* Ta-V-Cr-Ru compound TaVCrRu in P4mm, No. 99: r²SCAN free-carrier plasma frequency 3.81 eV, Fermi velocity v_F (rms) 4.92 ×10⁵ m/s, λ × ρ_0 18.6 ×10⁻¹⁶ Ω m², minimum plasma frequency 3.53 eV, ħω_p (max) 3.94 eV, ρλ along the most favorable axis 18.2 ×10⁻¹⁶ Ω m²
* TaWS4 in P-6m2, neutral S vacancy (next to 3 W), 24-atom cell: rev-vdW-DF2 DOS near E_F (about ±0.4 eV) 0.423 states/eV per atom
* gadolinium oxide Gd3O in P6322, No. 182: r²SCAN V/N 24.1 A^3/atom
* CaAl2I8 in C2/m: r²SCAN+rVV10 V_zz at the Ca nucleus -0.70 ×10²¹ V/m², η_Q(Ca) 0.64, absolute value of eQV_zz/h at the calcium nucleus 0.688 MHz, frequency of the uppermost Ca NQR line 0.141 MHz, V_zz at the Al nucleus -1.02 ×10²¹ V/m², η_Q(Al) 0.37
* Ga4Al2AsP5 in Cm, No. 8: optPBE-vdW reciprocal of the direction-averaged inverse hole effective mass 0.287 m_e, mixing energy relative to Ga2AlP3 and Ga2AlAs3 in the Cmc21 structure 6.926 meV atom⁻¹
* Sc4Se3S in Cmmm, No. 65: r²SCAN+rVV10 V/N 19.5 A^3/atom
* Y2VO4(AsO4) in I-4m2, No. 119: r²SCAN frequency of the most intense Raman mode 912 cm-1, percent of the area under the Raman spectrum due to the strongest band 28, scattering efficiency of the strongest Raman line 200 ×10⁻⁹ per cm per sr, total Raman scattering efficiency 710 ×10⁻⁹ per cm per sr, average electronic dielectric constant 3.65
* Si5Ge3 in P1, No. 1: MACE-MPA-0 (machine-learned potential) (remark: without LO-TO splitting) highest Γ-point phonon frequency 349 cm-1
* crystalline Zr3Nb electrode on a-ZrO2, with 7 O/nm² at the interface: r²SCAN with HSE06 band edges (remark: a learned potential made the glass; doubtful) Φ_Bp 4.307 eV
* BaCO3 in C2/c, No. 15: r²SCAN centroid of the Ba-projected phonon DOS 98 cm-1, centroid of the C-projected phonon DOS 996 cm-1, centroid of the O-projected phonon DOS 468 cm-1
* praseodymium holmium sulfide PrHo3S6 in P21/m, No. 11: HSE high-frequency dielectric constant 6.04, real part of the refractive index 2.46, n_max − n_min 0.038, electronic zero-frequency reflectivity R(0) 0.178, clamped-ion polarisability 35.2 Å³ per formula unit
* C22H24N4O8 in P-1, No. 2: r²SCAN+rVV10 average QTAIM atomic volume of C 8.3 Å3, average QTAIM atomic volume of H 5.6 Å3, average QTAIM atomic volume of O 17.4 Å3, average QTAIM atomic volume of N 10.5 Å3